ordered Na₂Se₀.₅S₀.₅ [No. 123] | r²SCAN | mean atomic volume: 24.2 A^3/atom
BaHf₄P₆O₂₄ [No. 148] | r²SCAN | O 2p orbital occupancy per atom: 5.0 | normalized first moment of the occupied O 2p projected density of states about the VBM: -2.57 eV